Simulation summary

crystal; symmetry; system; theory; remark; result
Ag₂MgSrSi₂; No. 164; -; PET-OMAD-S (machine-learned potential); -; lowest q = 0 optical phonon frequency ν_opt (minus sign if imaginary) 72.97 cm-1
SnCo₂La₂Si; No. 99; 119Sn Mössbauer effect; r²SCAN; -; "Sn isomer shift relative to CaSnO₃ or SnO₂ 1.74 mm/s; Sn quadrupole splitting -0.01 mm/s; Vzz at the Sn nucleus 0.093 ×10²¹ V/m²; tin electric field gradient (EFG) asymmetry parameter 0.00"
MgPt4Ga2Al; R-3m; -; r²SCAN; -; "interband part of Im ε(ω) at a photon energy of 3 eV 9.1; interband part of Im ε(ω) at a photon energy of 5 eV 5.8"
Al₄CdAs₄S; No. 160; T = 600 K; r²SCAN; -; "phonon frequency below which 50% of the heat is carried 76 cm-1; phonon frequency below which 90% of the heat is carried 132 cm-1"
Al₂Zn₂Ba; No. 139; -; r²SCAN; -; "max. phonon frequency 231 cm-1; mean phonon frequency 147 cm-1; Debye temperature from the mean lattice vibrational frequency 283 K; width of the largest phonon bandgap 42 cm-1; ZPVE 27.4 meV per atom; constant-volume specific heat capacity at 298 K 0.369 J/(g K)"
ZnCuIr; No. 12; -; r²SCAN; -; avg. Im ε_inter for λ from 800 to 2500 nm 49
NiScF5; C2/c; -; r2SCAN+U; -; "max. phonon frequency 711 cm-1; highest long-wavelength LO phonon frequency ωLO 711 cm-1; mean phonon frequency 287 cm-1; Debye temperature from the mean lattice vibrational frequency 551 K; width of the largest phonon bandgap 0 cm-1; ZPVE 53.4 meV per atom"
Bi₂Sr₂O₅; No. 62; r²SCAN-relaxed geometry; G0W0@r2SCAN; -; calculated Eg^dir 4.03 eV
IrRuO₄; No. 109; -; r²SCAN; -; "Ir–O nearest-neighbor distance 1.95 Å; Ru–O nearest-neighbor distance 1.95 Å"
HgZn₃Se₄; No. 42; Amm2 ordering; PBEsol+D3(BJ); -; electron effective mass 0.06 m_e
La3AgSnSe7; P63; at 600 K; r2SCAN+rVV10; -; "phonon frequency below which 50% of the heat is carried 30 cm-1; phonon frequency below which 90% of the heat is carried 75 cm-1"
Ru₃MnW₂; No. 123; -; r²SCAN; "not the ground state; doubtful"; net magnetization 0.36 μB per atom
SnZnSm; No. 194; -; r²SCAN; -; density of states at the Fermi level 0.17 per eV per atom
Mg₂OS; No. 59; -; r²SCAN; -; "optical dielectric constant 4.14; ε_ionic 10.0; refractive index 2.04; refractive index anisotropy (Δn) 0.077; below-gap reflectance 0.116; electronic part of the polarisability (αel) 6.77 Å³ per formula unit"
(1 0 0) GdNO₅H₂ surface; No. 4; terminated by 2 O over H; r2SCAN+rVV10; -; E_surf 0.50 J/m2
(0 0 1) FeBaKO₃ surface; No. 64; terminated by O over Ba; r2SCAN+U; -; site-projected magnetic moment of the outermost Fe atoms 3.62 μB